First-principles data

TiNb2C (space group P63/mmc) / GGA-PBEsol / unit cell volume (8 atoms) 117.9 Å³ / volume per atom 14.74 Å³
TaAg5 (space group P-62m) / r²SCAN (remark: doubtful) / unit cell volume (6 atoms) 102.9 Å³ / volume per atom 17.15 Å³
Ba3La3YO9 (space group R3) / HSE06 / unit cell volume (hexagonal axes) 911.5 Å³ / number of atoms in the cell 48 / volume per atom 18.99 Å³
Ta2MoWSe8 (space group Pm) / rev-vdW-DF2 / unit cell volume 254.2 Å³ / number of atoms in the cell 12
Ga4AlP2As3 (space group Imm2) / r²SCAN+rVV10 / unit cell volume 431.6 Å³ / number of formula units Z 2
Ca2Mg2Au4AlGa (space group C222) / HSE06 / unit cell volume 429.6 Å³ / number of formula units Z 2 / volume per atom 21.48 Å³
Hg5Se4Te (space group I-4m2) / PET-OMAD-S (machine-learned potential) / unit cell volume 599.3 Å³ / number of formula units Z 2 / volume per atom 29.96 Å³
PbZn3Se3Te (space group Imm2) / PET-OMAD-S (machine-learned potential) / unit cell volume (32 atoms) 832.8 Å³
ordered CuS0.5Te0.5 (space group P4mm) / rev-vdW-DF2 / unit cell volume (4 atoms) 77.05 Å³ / volume per atom 19.26 Å³
K2WO4 (space group C2/m) / GGA-PBEsol / unit cell volume 508.2 Å³ / number of formula units Z 4 / volume per atom 18.15 Å³
MoCoNiSi3 (space group Pm) / r²SCAN / unit cell volume (12 atoms) 161.6 Å³ / volume per atom 13.47 Å³
Ru3Zn2Si (space group Cmmm) / r²SCAN / unit cell volume (12 atoms) 156.4 Å³